1. CsCaTbCl6 in P312: r²SCAN+rVV10 shifted to the HSE06 gap n_o(589 nm) 1.63, index of refraction for c-polarized light (589 nm) 1.62
2. CaCu4In in F-43m, -0.75% uniaxial strain along [001]: HSE03 density of electronic states g(E) within roughly 0.2 eV on either side of the Fermi level 0.411 states/eV per atom, strain energy E_s 0.230 meV/atom, σ_uniaxial (tensile > 0) -0.614 GPa
3. CdTe in P42/mnm, +1.12% shear strain between [001] and [110]: r2SCAN harmonic average of the effective mass of holes over crystal directions 0.298 m_0, strain energy E_s 0.146 meV/atom, shear stress σ_s 0.116 GPa [experimental value: unstrained CdTe (F-43m): hole mass = 0.72 m_e]
4. ScZr5 in P-62m: TM density of electronic states g(E) within roughly 0.2 eV on either side of the Fermi level 0.735 states/eV per atom
5. Ti2AuAl in P4/mmm: r2SCAN magnitude of the spin contribution to the titanium magnetic moment in the presence of SOC 0.80 μB, net spin moment with SOC 2.00 μB per formula unit
6. CaAg6Ga6 in Immm: r2SCAN worst-axis resistivity scaling figure of merit ρ_0 × λ 16.7 ×10⁻¹⁶ Ω m²
7. C16H13ClOS in Cc: r²SCAN+rVV10 average Bader volume of C 10.4 Å³, average Bader volume of H 6.1 Å³, average Bader volume of O 19.2 Å³, average Bader volume of S 26.7 Å³, average Bader volume of Cl 32.8 Å³
8. CuGeSe3 in C2/m: r²SCAN+rVV10 elastic modulus c11 55.3 GPa, elastic modulus c12 15.2 GPa, elastic modulus c13 13.9 GPa, elastic modulus c22 134 GPa, elastic modulus c23 27.0 GPa, elastic modulus c33 44.8 GPa